Simulation summary

Calculations on BaMgSn in P4/nmm with r2SCAN yield a volume of 33 Å³ per atom. Calculations on Mg4Pt4GeSb3 in No. 215 with r²SCAN+rVV10 yield a volume of 20 Å³ per atom. Calculations on KReO2F4 in P-421m with r²SCAN+rVV10 yield a volume of 17 Å³ per atom. Calculations on TiSnS2Se2 in P-3m1 with rev-vdW-DF2 yield a volume of 23 Å³ per atom.